{"formula": "NbTaV10", "sg": "C2/m, no. 12", "xc": "DFT (PBEsol)", "unit cell volume [Å³]": 330.4, "number of atoms in the cell": 24, "volume per atom [Å³]": 13.77}
{"formula": "Ca5Pd4Zn", "sg": "P4/mmm, no. 123", "xc": "r2SCAN meta-GGA", "unit cell volume (10 atoms) [Å³]": 220.3, "volume per atom [Å³]": 22.03}
{"formula": "Hg4TeS3", "sg": "I-42m", "xc": "r²SCAN+rVV10", "unit cell volume [Å³]": 443.0, "number of formula units Z": 2}
{"formula": "GeSn3O8", "sg": "Pmmm", "xc": "DFT (PBEsol)", "unit cell volume (12 atoms) [Å³]": 138.6, "volume per atom [Å³]": 11.55}